We ran r2SCAN+rVV10 on HfGeBr6 (#12) and found that its volume is 30.4 Å³/atom.

We ran r²SCAN on CaPdP (#187) and found that its permittivity at 633 nm (ε1) is 3.3 and its permittivity at 633 nm (ε2) is 8.9.

We ran r²SCAN on La2Pd2Al3 (#12) and found that its formation energy is -0.78 eV/atom.

When Pt2ZnAl (#123) is calculated with r²SCAN, the unscreened plasma energy of free electrons is 7.47 eV, the least unscreened plasma energy over polarisations is 6.18 eV, the lowest plasmon is 18.15 eV, the plasmonic quality −ε1/ε2 at 633 nm is 0.45, the sunlight absorbed by an opaque piece is 37 % and the daylight through a 10 nm film is 43 %.

We ran r2SCAN+U on Fr2TlCrF6 (#225) and found that its formation energy is -2.87 eV/atom.

When Rh3Al4 (#166) is calculated with r²SCAN, the elastic constant (C11) is 296 GPa, the elastic constant (C12) is 119 GPa, the elastic constant (C13) is 112 GPa, the elastic constant (C33) is 278 GPa, the elastic constant (C44) is 57.0 GPa and the elastic constant (C14) is -2.5 GPa.

When K2NaLaBr6 (#14) is calculated with r2SCAN+rVV10, the electron density of states mass is 40 m_e, the effective density of conduction states at 300 K is 6.3e+21 per cm³, the distance to the next conduction band is 0.00 eV, the hole mass is 7.6 m_e, the hole density of states mass is 9.7 m_e and the effective density of valence states at 300 K is 7.6e+20 per cm³.

When electrons in MgBe2N2 (P-3m1) is calculated with HSE06 + SOC, the highest power factor over relaxation time (300 K) is 17 ×10¹⁰ W/(m K² s), the highest power factor over relaxation time (600 K) is 41 ×10¹⁰ W/(m K² s) and the highest power factor over relaxation time (900 K) is 68 ×10¹⁰ W/(m K² s).

When amorphous Si57B23La20 oxide is calculated with r2SCAN+rVV10 (remark: a learned potential made the glass), the density is 3.251 g/cm³, the Young's modulus is 56.449 GPa, the mean coordination of the cations is 4.405, the mean bond length is 1.881 Å and the formation energy is -3.047 eV/atom.

When GaTe3Cl4 (#1) is calculated with r2SCAN+rVV10, the bulk modulus is 12 GPa.

We ran r2SCAN + SOC on Ti3Co2Ni (P4/mmm) and found that its orbital moments (spins along c, Co) is 0.040 μB and its orbital moments (spins along a, Co) is 0.040 μB.

When Cu2CdSiTe4(001) (I-42m)/NiO(100) (Fm-3m) is calculated with r2SCAN+rVV10 with HSE06 band edges, the valence offset (film less substrate) is 1.70 eV and the conduction offset (film less substrate) is -1.79 eV.

When interstitial Rh in ZnRh2O4 (Fd-3m) (in the growth that favours it most) is calculated with r2SCAN with HSE06 band edges (remark: further charges may be stable), the formation energy with Fermi level at valence band top (charge +3) is 2.50 eV, the formation energy with Fermi level at valence band top (charge +2) is 3.04 eV, the formation energy with Fermi level at valence band top (charge +1) is 4.33 eV and the formation energy with Fermi level at valence band top (charge 0) is 5.79 eV.

When MgSn2O3 (#62) is calculated with r²SCAN, the electronic permittivity is 6.43, the ionic permittivity is 9.62, the refractive index is 2.54, the birefringence is 0.443, the reflectance below the gap is 0.189 and the electronic polarisability is 14.5 Å³ per formula unit.

We ran r2SCAN+rVV10 on amorphous titanium bismuth oxide (Bi/(Ti+Bi) = 0.1) (remark: a learned potential made the glass) and found that its harmonic heat capacity (500 K) is 0.686 J/(g K) and its harmonic heat capacity (600 K) is 0.711 J/(g K).

We ran r²SCAN on WCuAl2 (#65) and found that its colour CIELAB (L*) is 75, its colour CIELAB (a*) is -2, its colour CIELAB (b*) is 1 and its colour CIELAB (C*) is 3.

When a GaN(11-20) (P6_3mc)/Bi2GeO5(100) (Cmc2_1) junction is calculated with r2SCAN+rVV10, the work of separation is 2.57 J/m², the shortest distance across is 1.90 Å and the interface dipole is -0.319 eV.

We ran LDA on BaSrLuBiO6 (F-43m) and found that its mean electronic relative permittivity is 4.840, its long-wavelength refractive index (mean over directions) is 2.200 and its birefringence (extraordinary less ordinary index) is 0.000.

We ran HSE on Cu on Zr's site in ZrO2 (Pca21) (remark: further charges may be stable) and found that its zero phonon line (hole capture at charge -3) is 3.83 eV, its relaxation energy (hole capture at charge -3) is 1.62 eV, its mean phonon energy (hole capture at charge -3) is 50 meV, its lower bound on the Huang Rhys factor (hole capture at charge -3) is 32.5, its classical barrier to nonradiative capture (hole capture at charge -3) is 0.75 eV and its emission peak if radiative (hole capture at charge -3) is 2.21 eV.

We ran HSE06+BSE on cesium magnesium bromide (#194) and found that its refractive index at 589 nm with excitons is 1.918.

When Y5TaN6 (#12) is calculated with r²SCAN, the bulk modulus is 194 GPa.

We ran r2SCAN+rVV10 on Co_Ti (6-fold site) in epsilon-titanium monoxide (1-in-18 replacement) (remark: doubtful: it includes the strain energy of another functional's geometry) and found that its substitution energy is 4.08 eV.

When Sc3MgN (#6) is calculated with r²SCAN, the resistivity times mean free path along worst axis is 54.2 ×10⁻¹⁶ Ω m² and the spin polarisation of current is 18 %.

We ran r²SCAN on Co3GeAs2 (#189) and found that its formation energy is 0.02 eV/atom.